Computed values

At the r2SCAN+rVV10 level, KBiSn₂F₈ (P2/m) shows a Sn 5s electron count per atom (filled states) of 1.7, a tin 5s band centre (filled states only, valence band top at zero) of -3.67 eV, a Sn 5p electron count per atom (filled states) of 0.9, a tin 5p band centre (filled states only, valence band top at zero) of -4.26 eV, a F 2p electron count per atom (filled states) of 5.6 and a fluorine 2p band centre (filled states only, valence band top at zero) of -4.36 eV. According to r²SCAN, KTlSc₂S₄ (P6̄m2) has a S 3p electron count per atom (filled states) of 4.9 and a sulfur 3p band centre (filled states only, valence band top at zero) of -2.26 eV. According to r²SCAN, HfCuAu4 (C2/m) has a Hf 5d electron count per atom (filled states) of 3.2, a centre of gravity of the occupied Hf 5d states with respect to the Fermi energy of -3.11 eV, a Cu 3d electron count per atom (filled states) of 9.8, a centre of gravity of the occupied Cu 3d states with respect to the Fermi energy of -2.25 eV, an Au 5d electron count per atom (filled states) of 9.6 and a centre of gravity of the occupied Au 5d states with respect to the Fermi energy of -4.86 eV. According to r²SCAN, MoMn₂ (P6₃/mmc) has a Mo 4d electron count per atom (filled states) of 5.4, a centre of gravity of the occupied Mo 4d states with respect to the Fermi energy of -2.28 eV, a Mn 3d electron count per atom (filled states) of 5.7 and a centre of gravity of the occupied Mn 3d states with respect to the Fermi energy of -2.91 eV. According to r²SCAN, V2CrIr2CuAl2 (P-4m2) has a V 3d electron count per atom (filled states) of 3.8, a centre of gravity of the occupied V 3d states with respect to the Fermi energy of -2.53 eV, a Cr 3d electron count per atom (filled states) of 5.2, a centre of gravity of the occupied Cr 3d states with respect to the Fermi energy of -2.09 eV, an Ir 5d electron count per atom (filled states) of 8.0 and a centre of gravity of the occupied Ir 5d states with respect to the Fermi energy of -3.98 eV. At the r2SCAN+rVV10 level, KZnPuS3 (Cmcm) shows a K 3p electron count per atom (filled states) of 6.0, a potassium 3p band centre (filled states only, valence band top at zero) of -14.31 eV, a Zn 3d electron count per atom (filled states) of 10, a zinc 3d band centre (filled states only, valence band top at zero) of -7.61 eV, a Pu 6d electron count per atom (filled states) of 2.1 and a Pu 5f electron count per atom (filled states) of 5.3. According to r²SCAN, YHfPd₄Al₂ (P6̄m2) has an Y 4d electron count per atom (filled states) of 1.9, a centre of gravity of the occupied Y 4d states with respect to the Fermi energy of -2.43 eV, a Hf 5d electron count per atom (filled states) of 2.7, a centre of gravity of the occupied Hf 5d states with respect to the Fermi energy of -2.73 eV, a Pd 4d electron count per atom (filled states) of 9.3 and a centre of gravity of the occupied Pd 4d states with respect to the Fermi energy of -3.75 eV. At the r²SCAN level, MoIr₂Zn₂ (Cmmm) shows a Mo 4d electron count per atom (filled states) of 5.1, a centre of gravity of the occupied Mo 4d states with respect to the Fermi energy of -3.13 eV, an Ir 5d electron count per atom (filled states) of 8.1, a centre of gravity of the occupied Ir 5d states with respect to the Fermi energy of -3.13 eV, a Zn 3d electron count per atom (filled states) of 10 and a centre of gravity of the occupied Zn 3d states with respect to the Fermi energy of -7.36 eV. At the r²SCAN level, TaNb₃In (C2/m) shows a Ta 5d electron count per atom (filled states) of 3.9, a centre of gravity of the occupied Ta 5d states with respect to the Fermi energy of -1.89 eV, a Nb 4d electron count per atom (filled states) of 4.3, a centre of gravity of the occupied Nb 4d states with respect to the Fermi energy of -1.79 eV, an In 5s electron count per atom (filled states) of 1.0 and a centre of gravity of the occupied In 5s states with respect to the Fermi energy of -6.51 eV. According to r²SCAN, Li₃Ir₂Ga₃ (R3m) has an Ir 5d electron count per atom (filled states) of 8.3, a centre of gravity of the occupied Ir 5d states with respect to the Fermi energy of -2.66 eV, a Ga 4s electron count per atom (filled states) of 1.2, a centre of gravity of the occupied Ga 4s states with respect to the Fermi energy of -7.08 eV, a Ga 4p electron count per atom (filled states) of 2.3 and a centre of gravity of the occupied Ga 4p states with respect to the Fermi energy of -3.61 eV. At the r²SCAN level, TiMo (Cmmm) shows a Ti 3d electron count per atom (filled states) of 2.9, a centre of gravity of the occupied Ti 3d states with respect to the Fermi energy of -1.37 eV, a Mo 4d electron count per atom (filled states) of 5.4 and a centre of gravity of the occupied Mo 4d states with respect to the Fermi energy of -1.99 eV. According to r2SCAN+rVV10, VTe2 (R3m) has a V 3d electron count per atom (filled states) of 3.9, a centre of gravity of the occupied V 3d states with respect to the Fermi energy of -1.80 eV, a Te 5s electron count per atom (filled states) of 1.9, a centre of gravity of the occupied Te 5s states with respect to the Fermi energy of -11.23 eV, a Te 5p electron count per atom (filled states) of 4.3 and a centre of gravity of the occupied Te 5p states with respect to the Fermi energy of -2.88 eV. According to r2SCAN+U, NaYbNiWO6 (P21) has an Yb 5d electron count per atom (filled states) of 1.1, an ytterbium 5d band centre (filled states only, valence band top at zero) of -3.31 eV, an Yb 4f electron count per atom (filled states) of 13, an ytterbium 4f band centre (filled states only, valence band top at zero) of -1.39 eV, a Ni 3d electron count per atom (filled states) of 8.2 and a nickel 3d band centre (filled states only, valence band top at zero) of -2.45 eV. According to r2SCAN+rVV10, CuC₆H₈O₄·2H₂O (P1̄) has an O 2p electron count per atom (filled states) of 4.8 and an oxygen 2p band centre (filled states only, valence band top at zero) of -4.11 eV. According to r2SCAN+rVV10, Ba₆BiSe₂Br₃ (C2/m) has a Se 4p electron count per atom (filled states) of 5.4, a centre of gravity of the occupied Se 4p states with respect to the Fermi energy of -3.87 eV, a Br 4p electron count per atom (filled states) of 5.8 and a centre of gravity of the occupied Br 4p states with respect to the Fermi energy of -6.18 eV. According to r²SCAN, KEu2F8 (C2/m) has a K 3p electron count per atom (filled states) of 6.0, a centre of gravity of the occupied K 3p states with respect to the Fermi energy of -9.41 eV, a Eu 5d electron count per atom (filled states) of 1.0, a centre of gravity of the occupied Eu 5d states with respect to the Fermi energy of -2.67 eV, a Eu 4f electron count per atom (filled states) of 5.9 and a centre of gravity of the occupied Eu 4f states with respect to the Fermi energy of -1.26 eV. At the r²SCAN level, MgIn₈ (I4/mmm) shows an In 5s electron count per atom (filled states) of 1.3, a centre of gravity of the occupied In 5s states with respect to the Fermi energy of -4.62 eV, an In 5p electron count per atom (filled states) of 1.8 and a centre of gravity of the occupied In 5p states with respect to the Fermi energy of -3.58 eV. At the r²SCAN level, Ta₄VRu₃ (Pmmm) shows a Ta 5d electron count per atom (filled states) of 3.8, a centre of gravity of the occupied Ta 5d states with respect to the Fermi energy of -3.27 eV, a V 3d electron count per atom (filled states) of 4.1, a centre of gravity of the occupied V 3d states with respect to the Fermi energy of -1.56 eV, a Ru 4d electron count per atom (filled states) of 7.3 and a centre of gravity of the occupied Ru 4d states with respect to the Fermi energy of -3.75 eV. At the r²SCAN level, CoZn2Si (P63/mmc) shows a Co 3d electron count per atom (filled states) of 8.2, a centre of gravity of the occupied Co 3d states with respect to the Fermi energy of -1.81 eV, a Zn 3d electron count per atom (filled states) of 10, a centre of gravity of the occupied Zn 3d states with respect to the Fermi energy of -7.53 eV, a Si 3p electron count per atom (filled states) of 3.5 and a centre of gravity of the occupied Si 3p states with respect to the Fermi energy of -4.11 eV. At the r²SCAN level, VRh₄Zn₂Ge (P4/mmm) shows a V 3d electron count per atom (filled states) of 3.7, a centre of gravity of the occupied V 3d states with respect to the Fermi energy of -2.32 eV, a Rh 4d electron count per atom (filled states) of 8.5, a centre of gravity of the occupied Rh 4d states with respect to the Fermi energy of -3.12 eV, a Zn 3d electron count per atom (filled states) of 10 and a centre of gravity of the occupied Zn 3d states with respect to the Fermi energy of -7.58 eV. According to r²SCAN, ordered Hf₀.₅Ti₁.₅Sb (I4mm) has a Hf 5d electron count per atom (filled states) of 3.3, a centre of gravity of the occupied Hf 5d states with respect to the Fermi energy of -2.40 eV, a Ti 3d electron count per atom (filled states) of 3.0, a centre of gravity of the occupied Ti 3d states with respect to the Fermi energy of -1.34 eV, a Sb 5s electron count per atom (filled states) of 1.5 and a centre of gravity of the occupied Sb 5s states with respect to the Fermi energy of -10.61 eV. According to r²SCAN, Pr2Zn5Sn (Cmcm) has a Sn 5p electron count per atom (filled states) of 3.4 and a centre of gravity of the occupied Sn 5p states with respect to the Fermi energy of -2.16 eV. According to r²SCAN, YHf4N6 (Cmcm) has an Y 4d electron count per atom (filled states) of 1.4, a centre of gravity of the occupied Y 4d states with respect to the Fermi energy of -4.60 eV, a Hf 5d electron count per atom (filled states) of 2.1, a centre of gravity of the occupied Hf 5d states with respect to the Fermi energy of -5.19 eV, a N 2p electron count per atom (filled states) of 4.2 and a centre of gravity of the occupied N 2p states with respect to the Fermi energy of -4.78 eV. At the r²SCAN level, FeNiPt (Amm2) shows a Fe 3d electron count per atom (filled states) of 6.5, a centre of gravity of the occupied Fe 3d states with respect to the Fermi energy of -3.62 eV, a Ni 3d electron count per atom (filled states) of 8.8, a centre of gravity of the occupied Ni 3d states with respect to the Fermi energy of -2.18 eV, a Pt 5d electron count per atom (filled states) of 9.1 and a centre of gravity of the occupied Pt 5d states with respect to the Fermi energy of -3.99 eV. According to r2SCAN+rVV10, C₅H₈N₆O (P1̄) has a N 2p electron count per atom (filled states) of 3.8 and a nitrogen 2p band centre (filled states only, valence band top at zero) of -5.01 eV. At the r²SCAN level, Y₃In₅O₁₂ (Ia3̄d) shows an O 2p electron count per atom (filled states) of 5.0 and an oxygen 2p band centre (filled states only, valence band top at zero) of -1.79 eV. According to r2SCAN+rVV10, C₉H₆Cd₂Cl₃N₇ (P2₁) has a H 1s electron count per atom (filled states) of 0.7, a hydrogen 1s band centre (filled states only, valence band top at zero) of -6.05 eV, a Cl 3p electron count per atom (filled states) of 5.7 and a chlorine 3p band centre (filled states only, valence band top at zero) of -1.37 eV. At the r²SCAN level, CeCd3P3 (P63/mmc) shows a Ce 5d electron count per atom (filled states) of 2.0, a Ce 4f electron count per atom (filled states) of 1.3, a cerium 4f band centre (filled states only, valence band top at zero) of -0.23 eV, a Cd 4d electron count per atom (filled states) of 10, a cadmium 4d band centre (filled states only, valence band top at zero) of -9.03 eV and a P 3p electron count per atom (filled states) of 4.4. At the r²SCAN level, VPd₁₄Al (P4/mmm) shows a V 3d electron count per atom (filled states) of 3.6, a centre of gravity of the occupied V 3d states with respect to the Fermi energy of -2.10 eV, a Pd 4d electron count per atom (filled states) of 9.3, a centre of gravity of the occupied Pd 4d states with respect to the Fermi energy of -2.73 eV, an Al 3p electron count per atom (filled states) of 2.0 and a centre of gravity of the occupied Al 3p states with respect to the Fermi energy of -4.00 eV. According to r²SCAN, ordered La₅Sn₁.₅Ge₁.₅ (P6̄2m) has a La 5d electron count per atom (filled states) of 2.1, a centre of gravity of the occupied La 5d states with respect to the Fermi energy of -1.60 eV, a La 4f electron count per atom (filled states) of 0.1, a centre of gravity of the occupied La 4f states with respect to the Fermi energy of -1.21 eV, a Sn 5s electron count per atom (filled states) of 1.3 and a centre of gravity of the occupied Sn 5s states with respect to the Fermi energy of -7.04 eV. According to r²SCAN, Nb₆WRh (Pm3̄) has a Nb 4d electron count per atom (filled states) of 4.2, a centre of gravity of the occupied Nb 4d states with respect to the Fermi energy of -2.05 eV, a W 5d electron count per atom (filled states) of 4.9, a centre of gravity of the occupied W 5d states with respect to the Fermi energy of -1.97 eV, a Rh 4d electron count per atom (filled states) of 8.1 and a centre of gravity of the occupied Rh 4d states with respect to the Fermi energy of -3.06 eV. According to r²SCAN, NdSm₂Tb₅ (Pbam) has a Nd 5d electron count per atom (filled states) of 2.4, a centre of gravity of the occupied Nd 5d states with respect to the Fermi energy of -0.99 eV, a Sm 5d electron count per atom (filled states) of 2.3, a centre of gravity of the occupied Sm 5d states with respect to the Fermi energy of -0.96 eV, a Tb 5d electron count per atom (filled states) of 2.1 and a centre of gravity of the occupied Tb 5d states with respect to the Fermi energy of -0.93 eV.